Calculated properties

Sc<sub>6</sub>Zr<sub>3</sub>SO<sub>2</sub> (C2/m)
functional: r²SCAN
min. O–1NN distance: 2.174 Å
distance from O to its farthest first-shell neighbor: 2.486 Å

Na2Hf2O5 (C2/m)
functional: r²SCAN
min. O–1NN distance: 1.875 Å
distance from O to its farthest first-shell neighbor: 2.617 Å